DFT results

At the DFT-PBEsol level, RuPt [I41/amd] shows a volume of the unit cell of 113.0 Å³, a number of formula units Z of 4 and a volume per atom of 14.12 Å³.
According to DFT-PBE, triclinic FeF4 [P-1, no. 2] has a volume of the unit cell (20 atoms) of 349.4 Å³ and a volume per atom of 17.47 Å³.